| compound | symmetry | functional | specific heat at constant volume at 298 K [J g⁻¹ K⁻¹] |
|---|---|---|---|
| Pu2CdMgO8 | #65 | r²SCAN | 0.321 |
| RuNiF6 | #148 | r2SCAN+U | 0.595 |
| CdTmCsTe3 | #63 | r2SCAN+rVV10 | 0.184 |
| GaSrGeH | #156 | r²SCAN | 0.332 |
| In2ZnTe2Se2 | #5 | r2SCAN+rVV10 | 0.238 |
| WFeMn2O6 | #1 | r2SCAN+U | 0.443 |
| Fe4CoMgO8 | #160 | r2SCAN+U | 0.613 |
| Ga2Te5 | #36 | r2SCAN+rVV10 | 0.217 |
| V2O5 | Pnma | r2SCAN+rVV10 | 0.676 |
| Li3(TeO3)(OH) | P21/m | r2SCAN+rVV10 | 0.736 |
| Ga2Mg3Se6 | #146 | r2SCAN+rVV10 | 0.370 |
| TlSc2F7 | Cmmm | r²SCAN | 0.499 |
| Ca2ZrTiSi2O10 | P-1 | r²SCAN | 0.645 |
| Ge2S3 | #62 | r2SCAN+rVV10 | 0.467 |
| GdTlTe2 | #166 | r2SCAN+rVV10 | 0.159 |
| Mn2SiSe4 | Pnma | r²SCAN | 0.358 |
| CsCa(N3)3·H2O | #2 | r²SCAN | 0.711 |
| MoErO4F | #14 | r²SCAN | 0.384 |
| SnP2Se3S3 | #146 | r2SCAN+rVV10 | 0.384 |
| AuTlCl4 | #15 | r2SCAN+rVV10 | 0.259 |
| Ti2BaO5 | #62 | r²SCAN | 0.487 |